{"compound": "Cu2MgGeTe4", "space_group": "I-42m", "system": "Mg-on-Ge antisite defect (Mg(Ge))", "method": "r2SCAN+rVV10 with HSE06 band edges", "remark": "further charges may be stable", "transition level above valence band (0/-1) [eV]": 0.05, "transition level below conduction band (0/-1) [eV]": 0.82, "transition level above valence band (-1/-2) [eV]": 0.33, "transition level below conduction band (-1/-2) [eV]": 0.55}
{"compound": "fluorite-type AuIn2", "system": "+5.4% shear strain between [001] and [110]", "method": "r2SCAN+SOC", "shear stress [GPa]": 1.740}
{"compound": "cubic KNbO3", "method": "AM05", "onset of strong absorption (10 per μm) [eV]": 2.169, "reflectance at 589 nm [%]": 30.42, "refractive index at 589 nm": 3.430, "extinction coefficient at 589 nm": 0.304, "refractive index at 193 nm": 1.683, "extinction coefficient at 193 nm": 0.707, "experiment": "KNbO3 (Amm2): refractive index = 2.2 (single crystal, at 633 nm)"}
{"compound": "amorphous Co68P16Fe10Ta6", "method": "r2SCAN", "remark": "a learned potential made the glass", "density [g/cm³]": 8.940, "mean coordination": 12.11, "mean bond length [Å]": 2.530, "formation energy [eV/atom]": -0.092}
{"compound": "K2CrTe3O12", "space_group": "C2/m", "method": "r2SCAN", "nearest neighbours (Te–O) [Å]": 1.86, "nearest neighbours (Cr–O) [Å]": 1.88, "nearest neighbours (K–O) [Å]": 2.92}
{"compound": "Cu2CdIn2Se5", "space_group": "Cm", "system": "free carriers (electrons)", "method": "r2SCAN+SOC", "remark": "The undoped crystal's own electrons and holes change the coefficient by 10 μV/K or more up to 10¹⁸ per cm³ at 300 K, up to 10¹⁹ at 600 K and up to 10¹⁹ at 900 K, and the second set's often at heavier doping and lower temperature too. Those values hang on the gap, and on giving electrons and holes the same relaxation time. r2SCAN can close a real gap. HSE06 gives these bands a gap of 0.58 eV", "Seebeck coefficient at 600 K (doping 1e+18 per cm³) [μV/K]": -52, "Seebeck coefficient at 600 K (doping 1e+19 per cm³) [μV/K]": -76}
{"compound": "MnTe", "space_group": "P4/nmm", "method": "rVV10", "remark": "not the ground state", "calculated band gap [eV]": 0.00, "experiment": "MnTe (NiAs type, P63/mmc): optical gap = 1.3 eV (approximate value)"}
{"compound": "CoAlSi", "space_group": "P21/m", "method": "AM05", "formation energy [eV/atom]": -0.51}
{"compound": "TaNb3As2P2", "space_group": "Cm", "method": "HSEsol", "calculated band gap [eV]": 0.00}
{"compound": "RbCuPuCl5", "space_group": "C2/c", "method": "r2SCAN+U", "field gradient Vzz (Rb) [×10²¹ V/m²]": 4.91, "field gradient's asymmetry (Rb)": 0.11, "quadrupole coupling size (Rb) [MHz]": 15.9, "highest NQR line (Rb) [MHz]": 7.95, "field gradient Vzz (Cu) [×10²¹ V/m²]": -0.85, "field gradient's asymmetry (Cu)": 0.45}
{"compound": "MoMn2GaN", "space_group": "P4/mmm", "method": "r2SCAN", "states at the Fermi level per eV per atom of its element (Mo 4d)": 0.47, "states at the Fermi level per eV per atom of its element (Mn 3d)": 0.39, "states at the Fermi level per eV per atom of its element (Ga 4s)": 0.018, "states at the Fermi level per eV per atom of its element (Ga 4p)": 0.11, "states at the Fermi level per eV per atom of its element (N 2p)": 0.043}
{"compound": "Cs2PaF7", "space_group": "C2/c", "system": "free holes", "method": "r2SCAN+SOC", "remark": "The holes are so heavy that they may hop rather than move in bands, which the calculation assumes", "Seebeck coefficient at 600 K (doping 1e+18 per cm³) [μV/K]": 792, "Seebeck coefficient at 600 K (doping 1e+19 per cm³) [μV/K]": 593, "Seebeck coefficient at 600 K (doping 1e+20 per cm³) [μV/K]": 394, "Seebeck coefficient at 600 K (doping 1e+21 per cm³) [μV/K]": 193}
{"compound": "La4SnPS2", "space_group": "P2/m", "method": "r2SCAN+rVV10", "states at the Fermi level per eV per atom of its element (La 5d)": 0.47, "states at the Fermi level per eV per atom of its element (La 4f)": 0.083, "states at the Fermi level per eV per atom of its element (Sn 5s)": 0.001, "states at the Fermi level per eV per atom of its element (Sn 5p)": 0.32, "states at the Fermi level per eV per atom of its element (P 3p)": 0.062, "states at the Fermi level per eV per atom of its element (S 3p)": 0.056}
{"compound": "CaMgTi4O10", "space_group": "Amm2", "system": "-0.5% uniaxial strain along [001]", "method": "r2SCAN", "remark": "doubtful", "mean electron effective mass [m_e]": 1.35}
{"compound": "Rb3NaTiO4(100) surface", "space_group": "P21/c", "system": "Rb termination above O, from the bulk band edges", "method": "HSE06", "surface ionization energy [eV]": 4.10}
{"compound": "SrYPd2P2", "space_group": "P-3m1", "method": "r2SCAN", "interband ε2 (0.5 eV)": 17, "interband ε2 (0.75 eV)": 15, "interband ε2 (1 eV)": 6.4, "interband ε2 (1.25 eV)": 1.1, "interband ε2 (1.5 eV)": 13, "interband ε2 (2 eV)": 15}